Simulation summary

- ThRu intermetallic (space group Cmcm): DFT (r2SCAN) energy above hull (E_hull) 0.0 meV per atom, cohesive energy Ec 6.66 eV per atom, density of states at the Fermi level 0.60 per eV per atom, unrenormalised electronic heat capacity coefficient 2.84 mJ/(mol K²), density 12.4 g/cc, formation energy with SOC -0.557 eV per atom; vs measured: formation enthalpy -121.8 kJ/mol (orthorhombic, 298 K)
- Ti2WMoC3 (titanium tungsten molybdenum carbide) (space group Cm): DFT (r2SCAN) energy above hull (E_hull) 52 meV per atom, cohesive energy Ec 7.14 eV per atom, density of states at the Fermi level 0.34 per eV per atom, unrenormalised electronic heat capacity coefficient 5.60 mJ/(mol K²), density 8.65 g/cc, formation energy with SOC -0.593 eV per atom
- Ti2Co3Si (titanium cobalt silicide) (space group P63/mmc): DFT (r2SCAN) energy above hull (E_hull) 94 meV per atom, cohesive energy Ec 5.20 eV per atom, density of states at the Fermi level 0.89 per eV per atom, unrenormalised electronic heat capacity coefficient 12.60 mJ/(mol K²), density 6.90 g/cc
- Sr2AuSi (strontium gold silicide) (space group Amm2): DFT (r2SCAN) energy above hull (E_hull) 73 meV per atom, cohesive energy Ec 3.53 eV per atom, density of states at the Fermi level 0.50 per eV per atom, unrenormalised electronic heat capacity coefficient 4.68 mJ/(mol K²), density 5.68 g/cc, formation energy with SOC -0.627 eV per atom
- Y2Ru5Al9 intermetallic (space group I4/mmm): DFT (r2SCAN) energy above hull (E_hull) 4 meV per atom, cohesive energy Ec 5.23 eV per atom, density of states at the Fermi level 0.16 per eV per atom, unrenormalised electronic heat capacity coefficient 6.1 mJ/(mol K²), density 6.11 g/cc
- Na3MnSn3Se8 (sodium manganese tin selenide) (space group R-3m): r2SCAN+rVV10 energy above hull (E_hull) 38 meV per atom, cohesive energy Ec 3.37 eV per atom, density of states at the Fermi level 0.27 per eV per atom, unrenormalised electronic heat capacity coefficient 9.6 mJ/(mol K²), density 4.96 g/cc, formation energy with SOC -0.773 eV per atom
- Ni2RhGa intermetallic (space group I-4m2): DFT (r2SCAN) energy above hull (E_hull) 59 meV per atom, cohesive energy Ec 4.71 eV per atom, density of states at the Fermi level 0.62 per eV per atom, unrenormalised electronic heat capacity coefficient 5.84 mJ/(mol K²), density 9.91 g/cc
- Ni5SnGe (nickel tin germanide) (space group P4/mmm): DFT (r2SCAN) energy above hull (E_hull) 57 meV per atom, cohesive energy Ec 4.50 eV per atom, density of states at the Fermi level 0.19 per eV per atom, unrenormalised electronic heat capacity coefficient 3.22 mJ/(mol K²), density 9.01 g/cc, formation energy with SOC -0.159 eV per atom